[r²SCAN] Sr2CoN2 (I4/mmm): volume = 18.6 Å³ per atom